Simulation summary

compound & symmetry & system & functional & result \\
\hline
Zr3ZnO & Cmcm & - & r2SCAN & ρ(300 K) for 8 nm × 8 nm wire (r2SCAN, SOC-corrected where applicable) 34.0 micro-ohm cm; electron transport relaxation time τtr at 300 K (Drude model, r2SCAN, incl. any SOC correction) 7.3 fs; r2SCAN Ziman electron-phonon resistivity at 77 K, SOC-corrected where applicable 8.40 micro-ohm cm; ωp (r2SCAN + SOC correction, if any) 3.47 eV; (1/ρ)(dρ/dT) of the phonon-limited resistivity at 300 K in r2SCAN with any SOC correction 0.367 % per K; ratio of worst-direction to best-direction resistivity in r2SCAN, after any SOC correction 5.59 \\
Am5V2O12 & C2/m & - & r²SCAN+U & magnetic polarization J 1.30 T; spin polarization of the density of states at the Fermi level 100 % \\
orthorhombic Mo1 Si2 W3 & No. 42 & - & PET-MAD-S 1.6 (machine-learned potential) & compression modulus 243 GPa \\
tetragonal Al1 Cu1 Mn2 & No. 123 & (1 0 2) surface & r2SCAN & E_surf 1.5 J/m^2 \\